First-principles data

rhombohedral Ti3N2H in R3m by r2SCAN -> total magnetic moment 0.00 μB per formula unit